Calculated properties

## MgAu2P2S6 (C2/m)
r2SCANh results
volume of the unit cell: 523.8 Å³
number of atoms in the cell: 22

## calcium aluminum titanium oxide (CaAl$_2$TiO$_6$) (R3, #146)
MACE-MPA-0 (machine-learned potential) results
unit cell volume (hexagonal axes): 304.8 Å³
number of formula units Z: 3
volume per atom: 10.16 Å³

## Ca-Al-Ag compound CaAlAg$_4$ (F$\bar{4}$3m, #216)
r²SCAN results
cell volume: 474.9 Å³
number of formula units Z: 4

## calcium copper arsenide (CaCu$_8$As$_4$) (I4/m, #87)
SevenNet-0 (machine-learned potential) results
unit-cell volume (Z = 2): 414.5 Å³

## lithium fluoride (LiF) (P6$_3$/mmc, #194)
r2SCAN+rVV10 results
unit cell volume: 36.84 Å³
number of atoms in the cell: 4

## hafnium zirconium niobium nitride (Hf$_4$Zr$_2$NbN$_7$) (C2/m, #12)
GGA-PBE results
unit-cell volume: 327.4 Å³
number of formula units Z: 2
volume per atom: 11.69 Å³

## Rb3TiCl6 (P-1)
r2SCAN+U+rVV10 results
cell volume (Z = 1): 307.5 Å³
volume per atom: 30.75 Å³

## Pd4GeSi3 (Pm)
GGA-PBE results
volume of the conventional unit cell: 123.5 Å³
number of formula units Z: 1
volume per atom: 15.43 Å³

## NbTiO4 (Cmmm)
r²SCAN results
unit cell volume: 133.3 Å³
number of atoms in the cell: 12

## niobium carbide (NbC) (P$\bar{6}$m2, #187)
HSE results
conventional cell volume (Z = 1): 22.80 Å³

## SrNb4Se8 (C2/m)
r2SCAN+rVV10 results
unit cell volume: 659.6 Å³
number of atoms in the cell: 26
volume per atom: 25.37 Å³

## La-Ir-Ag compound La$_3$IrAg$_2$ (Cmmm, #65)
r²SCAN results
unit cell volume: 621.8 Å³
number of atoms in the cell: 24

## CsBiSb (C2/m)
r2SCAN+rVV10 results
unit cell volume (12 atoms): 558.2 Å³
volume per atom: 46.52 Å³

## sodium protactinium fluoride (NaPaF$_6$) (P4$_2$/m, #84)
r2SCAN+rVV10 results
conventional cell volume: 217.8 Å³
number of formula units Z: 2

## anatase TiO$_2$
r²SCAN results
conventional cell volume (Z = 4): 136.8 Å³

## platinum gallium germanide (PtGaGe) (F$\bar{4}$3m, #216)
r2SCAN+SOC results
unit-cell volume (Z = 4): 211.7 Å³
volume per atom: 17.64 Å³